[r2SCAN meta-GGA] Sn12InPt4 (Im-3): energy above the hull (EAH) = 73 meV atom⁻¹, crystal binding energy relative to isolated atoms = 4.04 eV/atom, electronic density of states at the Fermi level N(E_F) = 0.38 per eV per atom, Sommerfeld parameter γ from the bare DOS at E_F = 15.3 mJ/(mol K²), D_calc = 9.00 g/cc, SOC-corrected formation energy = -0.250 eV/atom
[r2SCAN meta-GGA] Co5Ga (Cmmm): energy above the hull (EAH) = 20 meV atom⁻¹, crystal binding energy relative to isolated atoms = 4.46 eV/atom, electronic density of states at the Fermi level N(E_F) = 0.96 per eV per atom, Sommerfeld parameter γ from the bare DOS at E_F = 13.56 mJ/(mol K²), D_calc = 8.89 g/cc
[r2SCAN meta-GGA] GaZnTi6 (P4/mmm): energy above the hull (EAH) = 10 meV atom⁻¹, crystal binding energy relative to isolated atoms = 4.28 eV/atom, electronic density of states at the Fermi level N(E_F) = 0.84 per eV per atom, Sommerfeld parameter γ from the bare DOS at E_F = 15.84 mJ/(mol K²), D_calc = 5.42 g/cc
[r2SCAN+rVV10] YHI (R-3m): energy above the hull (EAH) = 0.0 meV atom⁻¹, crystal binding energy relative to isolated atoms = 3.91 eV/atom, electronic density of states at the Fermi level N(E_F) = 0.11 per eV per atom, Sommerfeld parameter γ from the bare DOS at E_F = 0.81 mJ/(mol K²), D_calc = 5.18 g/cc, SOC-corrected formation energy = -1.191 eV/atom
[r2SCAN meta-GGA] Pd8Zn2As (Immm): energy above the hull (EAH) = 48 meV atom⁻¹, crystal binding energy relative to isolated atoms = 3.87 eV/atom, electronic density of states at the Fermi level N(E_F) = 0.33 per eV per atom, Sommerfeld parameter γ from the bare DOS at E_F = 8.5 mJ/(mol K²), D_calc = 10.57 g/cc
[r2SCAN+rVV10] Bi3Te2Se2 (C2/m): energy above the hull (EAH) = 136 meV atom⁻¹, crystal binding energy relative to isolated atoms = 2.79 eV/atom, electronic density of states at the Fermi level N(E_F) = 0.36 per eV per atom, Sommerfeld parameter γ from the bare DOS at E_F = 6.02 mJ/(mol K²), D_calc = 7.19 g/cc, SOC-corrected formation energy = -0.155 eV/atom
[r2SCAN meta-GGA] Sn3In4Ba (P4/mmm): energy above the hull (EAH) = 70 meV atom⁻¹, crystal binding energy relative to isolated atoms = 2.93 eV/atom, electronic density of states at the Fermi level N(E_F) = 0.31 per eV per atom, Sommerfeld parameter γ from the bare DOS at E_F = 5.92 mJ/(mol K²), D_calc = 6.40 g/cc, SOC-corrected formation energy = -0.252 eV/atom
[r2SCAN meta-GGA] AlZnRh14 (P4/mmm): energy above the hull (EAH) = 48 meV atom⁻¹, crystal binding energy relative to isolated atoms = 5.24 eV/atom, electronic density of states at the Fermi level N(E_F) = 0.96 per eV per atom, Sommerfeld parameter γ from the bare DOS at E_F = 36.2 mJ/(mol K²), D_calc = 11.61 g/cc
[r2SCAN meta-GGA] CaPdGa3 (I4mm): energy above the hull (EAH) = 37 meV atom⁻¹, crystal binding energy relative to isolated atoms = 3.56 eV/atom, electronic density of states at the Fermi level N(E_F) = 0.37 per eV per atom, Sommerfeld parameter γ from the bare DOS at E_F = 4.40 mJ/(mol K²), D_calc = 6.14 g/cc
[r2SCAN meta-GGA] Y3La (Cmmm): energy above the hull (EAH) = 59 meV atom⁻¹, crystal binding energy relative to isolated atoms = 4.01 eV/atom, electronic density of states at the Fermi level N(E_F) = 1.33 per eV per atom, Sommerfeld parameter γ from the bare DOS at E_F = 12.52 mJ/(mol K²), D_calc = 4.89 g/cc
[r2SCAN meta-GGA] Ir3Rh3V2 (Amm2): energy above the hull (EAH) = 0.0 meV atom⁻¹, crystal binding energy relative to isolated atoms = 6.38 eV/atom, electronic density of states at the Fermi level N(E_F) = 0.45 per eV per atom, Sommerfeld parameter γ from the bare DOS at E_F = 8.48 mJ/(mol K²), D_calc = 15.07 g/cc, SOC-corrected formation energy = -0.500 eV/atom
[r2SCAN+U] NbNi4Cu3O12 (Im-3): energy above the hull (EAH) = 180 meV atom⁻¹, electronic density of states at the Fermi level N(E_F) = 0.20 per eV per atom, Sommerfeld parameter γ from the bare DOS at E_F = 9.4 mJ/(mol K²), D_calc = 6.48 g/cc
[r2SCAN meta-GGA] Sr2NiRh4As3 (P-4m2): energy above the hull (EAH) = 41 meV atom⁻¹, crystal binding energy relative to isolated atoms = 4.59 eV/atom, electronic density of states at the Fermi level N(E_F) = 0.55 per eV per atom, Sommerfeld parameter γ from the bare DOS at E_F = 12.9 mJ/(mol K²), D_calc = 7.97 g/cc
[r2SCAN meta-GGA] Zn3Zr5 (Cmmm): energy above the hull (EAH) = 89 meV atom⁻¹, crystal binding energy relative to isolated atoms = 4.26 eV/atom, electronic density of states at the Fermi level N(E_F) = 0.74 per eV per atom, Sommerfeld parameter γ from the bare DOS at E_F = 13.92 mJ/(mol K²), D_calc = 6.89 g/cc
[r2SCAN meta-GGA] Ta3TiS6 (P6322): energy above the hull (EAH) = 0.0 meV atom⁻¹, crystal binding energy relative to isolated atoms = 6.04 eV/atom, electronic density of states at the Fermi level N(E_F) = 0.08 per eV per atom, Sommerfeld parameter γ from the bare DOS at E_F = 1.9 mJ/(mol K²), D_calc = 7.20 g/cc, SOC-corrected formation energy = -1.402 eV/atom
[r2SCAN meta-GGA] millerite (nickel(II) sulfide) (NiS) (R3m): energy above the hull (EAH) = 32 meV atom⁻¹, crystal binding energy relative to isolated atoms = 4.26 eV/atom, electronic density of states at the Fermi level N(E_F) = 0.38 per eV per atom, Sommerfeld parameter γ from the bare DOS at E_F = 1.78 mJ/(mol K²), D_calc = 5.43 g/cc; vs experimental value: cohesive energy = 4.12 eV per atom (millerite), density = 5.5 g/cm³ (millerite, given as specific gravity); NiS (NiAs type, P63/mmc): Sommerfeld coefficient = 6 mJ/(mol K²) (approximate, metallic high-temperature or high-pressure phase)
[r2SCAN meta-GGA] Pd6AuGe (P4/mmm): energy above the hull (EAH) = 60 meV atom⁻¹, crystal binding energy relative to isolated atoms = 4.19 eV/atom, electronic density of states at the Fermi level N(E_F) = 0.69 per eV per atom, Sommerfeld parameter γ from the bare DOS at E_F = 13.12 mJ/(mol K²), D_calc = 12.44 g/cc, SOC-corrected formation energy = -0.202 eV/atom
[r2SCAN meta-GGA] Ga3Ca3Ge2 (Cmcm): energy above the hull (EAH) = 52 meV atom⁻¹, crystal binding energy relative to isolated atoms = 3.42 eV/atom, electronic density of states at the Fermi level N(E_F) = 0.29 per eV per atom, Sommerfeld parameter γ from the bare DOS at E_F = 5.52 mJ/(mol K²), D_calc = 4.23 g/cc
[r2SCAN meta-GGA] In3AgY2 (P3m1): energy above the hull (EAH) = 0.0 meV atom⁻¹, crystal binding energy relative to isolated atoms = 3.62 eV/atom, electronic density of states at the Fermi level N(E_F) = 0.17 per eV per atom, Sommerfeld parameter γ from the bare DOS at E_F = 2.46 mJ/(mol K²), D_calc = 7.03 g/cc
[r2SCAN meta-GGA] NiSr7 (C2/c): energy above the hull (EAH) = 12 meV atom⁻¹, crystal binding energy relative to isolated atoms = 2.15 eV/atom, electronic density of states at the Fermi level N(E_F) = 0.71 per eV per atom, Sommerfeld parameter γ from the bare DOS at E_F = 13.36 mJ/(mol K²), D_calc = 2.81 g/cc
[r2SCAN meta-GGA] Hf3O (R32): energy above the hull (EAH) = 8 meV atom⁻¹, crystal binding energy relative to isolated atoms = 6.94 eV/atom, electronic density of states at the Fermi level N(E_F) = 0.29 per eV per atom, Sommerfeld parameter γ from the bare DOS at E_F = 2.76 mJ/(mol K²), D_calc = 13.37 g/cc, SOC-corrected formation energy = -1.456 eV/atom
[r2SCAN meta-GGA] AlPtTa (I4mm): energy above the hull (EAH) = 77 meV atom⁻¹, crystal binding energy relative to isolated atoms = 6.47 eV/atom, electronic density of states at the Fermi level N(E_F) = 0.34 per eV per atom, Sommerfeld parameter γ from the bare DOS at E_F = 2.43 mJ/(mol K²), D_calc = 14.39 g/cc, SOC-corrected formation energy = -0.713 eV/atom
[r2SCAN meta-GGA] Ni2IrS4 (Imma): energy above the hull (EAH) = 6 meV atom⁻¹, crystal binding energy relative to isolated atoms = 4.53 eV/atom, electronic density of states at the Fermi level N(E_F) = 0.60 per eV per atom, Sommerfeld parameter γ from the bare DOS at E_F = 9.87 mJ/(mol K²), D_calc = 6.58 g/cc, SOC-corrected formation energy = -0.496 eV/atom
[r2SCAN+rVV10] La8NSe4S3 (R-3m): energy above the hull (EAH) = 22 meV atom⁻¹, crystal binding energy relative to isolated atoms = 5.91 eV/atom, electronic density of states at the Fermi level N(E_F) = 0.45 per eV per atom, Sommerfeld parameter γ from the bare DOS at E_F = 17.0 mJ/(mol K²), D_calc = 6.18 g/cc
[r2SCAN+rVV10] europium oxyiodide (EuOI) (P4/nmm): energy above the hull (EAH) = 0.0 meV atom⁻¹, crystal binding energy relative to isolated atoms = 4.77 eV/atom, electronic density of states at the Fermi level N(E_F) = 0.68 per eV per atom, Sommerfeld parameter γ from the bare DOS at E_F = 4.83 mJ/(mol K²), D_calc = 6.67 g/cc
[r2SCAN meta-GGA] La2Ir3ZnGe4 (P-4m2): energy above the hull (EAH) = 52 meV atom⁻¹, crystal binding energy relative to isolated atoms = 5.38 eV/atom, electronic density of states at the Fermi level N(E_F) = 0.56 per eV per atom, Sommerfeld parameter γ from the bare DOS at E_F = 13.2 mJ/(mol K²), D_calc = 10.57 g/cc, SOC-corrected formation energy = -0.754 eV/atom
[r2SCAN meta-GGA] RhTaCa (P4/nmm): energy above the hull (EAH) = 70 meV atom⁻¹, crystal binding energy relative to isolated atoms = 5.49 eV/atom, electronic density of states at the Fermi level N(E_F) = 0.56 per eV per atom, Sommerfeld parameter γ from the bare DOS at E_F = 3.99 mJ/(mol K²), D_calc = 7.70 g/cc, SOC-corrected formation energy = -0.330 eV/atom
[r2SCAN meta-GGA] GaFeCo2 (P4/mmm): energy above the hull (EAH) = 47 meV atom⁻¹, crystal binding energy relative to isolated atoms = 4.44 eV/atom, electronic density of states at the Fermi level N(E_F) = 0.35 per eV per atom, Sommerfeld parameter γ from the bare DOS at E_F = 3.32 mJ/(mol K²), D_calc = 8.80 g/cc
[r2SCAN+rVV10] SnCaSe2 (P4/mmm): energy above the hull (EAH) = 24 meV atom⁻¹, crystal binding energy relative to isolated atoms = 4.15 eV/atom, electronic density of states at the Fermi level N(E_F) = 0.002 per eV per atom, Sommerfeld parameter γ from the bare DOS at E_F = 0.024 mJ/(mol K²), D_calc = 4.98 g/cc, SOC-corrected formation energy = -1.377 eV/atom
[r2SCAN meta-GGA] ZnPt2Pd (P4/mmm): energy above the hull (EAH) = 25 meV atom⁻¹, crystal binding energy relative to isolated atoms = 4.58 eV/atom, electronic density of states at the Fermi level N(E_F) = 0.65 per eV per atom, Sommerfeld parameter γ from the bare DOS at E_F = 6.08 mJ/(mol K²), D_calc = 15.94 g/cc, SOC-corrected formation energy = -0.327 eV/atom
[r2SCAN meta-GGA] Mn2NiSe4 (Fd-3m): energy above the hull (EAH) = 15 meV atom⁻¹, crystal binding energy relative to isolated atoms = 3.69 eV/atom, electronic density of states at the Fermi level N(E_F) = 0.48 per eV per atom, Sommerfeld parameter γ from the bare DOS at E_F = 7.91 mJ/(mol K²), D_calc = 5.74 g/cc
[r2SCAN meta-GGA] ZrNiAl-type SnAgEr (remark: 4f levels left out): energy above the hull (EAH) = 21 meV atom⁻¹, electronic density of states at the Fermi level N(E_F) = 0.13 per eV per atom, Sommerfeld parameter γ from the bare DOS at E_F = 0.96 mJ/(mol K²), D_calc = 9.49 g/cc, SOC-corrected formation energy = -0.614 eV/atom